Calculated properties

BaSrAl2Si2 (P-3m1) was studied in r²SCAN, where its volume of the unit cell (6 atoms) equals 158.3 Å³.

ScMg₃ (P4/mmm, #123) was studied in r²SCAN, where its volume of the conventional unit cell (Z = 1) equals 92.04 Å³ and its volume per atom equals 23.01 Å³.

Within HSE06, In₃GaP₂As₂ (Cmm2, #35) is found to have a unit cell volume of 409.3 Å³, a number of formula units Z of 2 and a volume per atom of 25.58 Å³.

Within r²SCAN, CdZnO2 (Pmc21) is found to have a unit cell volume of 328.3 Å³ and a number of atoms in the cell of 24.

Within PBEsol, InGaAlSb3 (Imm2) is found to have a unit cell volume (12 atoms) of 368.3 Å³.

NaLi₄LuSi₂O₈ (Pbcm, #57) was studied in r²SCAN, where its cell volume (Z = 4) equals 664.3 Å³ and its volume per atom equals 10.38 Å³.

Y₃In₃Al (C2/m, #12) was studied in r²SCAN, where its conventional cell volume equals 731.1 Å³, its number of formula units Z equals 4 and its volume per atom equals 26.11 Å³.

Within SCAN, Cu₂Al₃ (P3̄m1, #164) is found to have a cell volume V (5 atoms) of 71.39 Å³ and a volume per atom of 14.28 Å³.

Ti₆Mo₃WAl₂ (I4mm, #107) was studied in BEEF-vdW, where its volume of the conventional unit cell equals 387.8 Å³, its number of formula units Z equals 2 and its volume per atom equals 16.16 Å³.

MgPd₅ (P6̄2m, #189) was studied in HSE06, where its unit-cell volume equals 91.17 Å³ and its number of formula units Z equals 1.

IrRu (P3̄m1, #164) was studied in r²SCAN, where its cell volume V equals 111.0 Å³ and its number of atoms in the cell equals 8.

ordered In₀.₂Ga₀.₆Al₀.₂P (R3m, #160) was studied in r²SCAN, where its unit cell volume (hexagonal axes) equals 641.4 Å³ and its number of atoms in the cell equals 30.

Mn₃Ir₂₀B₆ (Fm3̄m, #225) was studied in PBE, where its unit cell volume (Z = 4) equals 1498 Å³.

Within optB88-vdW, ZnAl2O4 spinel (Fd-3m) is found to have a unit-cell volume (56 atoms) of 540.4 Å³.

SbAlNP (R3m) was studied in PET-MAD-S 1.6 (machine-learned potential), where its volume of the unit cell (hexagonal axes) equals 224.5 Å³, its number of atoms in the cell equals 12 and its volume per atom equals 18.71 Å³.

KInGe (P6̄m2, #187) was studied in MACE-MPA-0 (machine-learned potential), where its volume of the unit cell (3 atoms) equals 99.93 Å³.